Computed values

Calculations on Sb0.2Te0.2Se0.6 glass with r2SCAN+rVV10 (remark: a learned potential made the glass) yield a phonon heat capacity C_v(100 K) in the harmonic approximation of 0.201 kJ/(kg K), a phonon heat capacity C_v(150 K) in the harmonic approximation of 0.228 kJ/(kg K), a phonon heat capacity C_v(200 K) in the harmonic approximation of 0.239 kJ/(kg K), a phonon heat capacity C_v(250 K) in the harmonic approximation of 0.245 kJ/(kg K), a phonon heat capacity C_v(300 K) in the harmonic approximation of 0.248 kJ/(kg K) and a phonon heat capacity C_v(400 K) in the harmonic approximation of 0.252 kJ/(kg K). With r2SCAN+rVV10, we obtain for Ge48Se40Te12 glass (remark: a learned potential made the glass) a phonon heat capacity C_v(500 K) in the harmonic approximation of 0.300 kJ/(kg K) and a phonon heat capacity C_v(600 K) in the harmonic approximation of 0.302 kJ/(kg K).